Simulation summary

compound	space group	method	E_form [eV/atom]	experiment
Tl2YUS4	P2/m	r2SCAN+rVV10	-1.52	-
Sr2SbI	R-3m	r2SCAN+rVV10	-1.58	-
beta-NaFeO2-type MgSnN2	-	r2SCAN+rVV10	-0.56	-
Cr4Te5	I4/m	r2SCAN	-0.37	-
Sc2Mg2Ni	I4/mmm	r2SCAN	-0.22	-
Y3Mg3Pt2Au	P-62m	r2SCAN	-0.91	-
SrAl2O4	Pnma	r2SCAN	-3.16	SrAl2O4 (P21): formation enthalpy -2340.5 kJ/mol (298 K)
Sc2BiS	R3m	r2SCAN	-1.35	-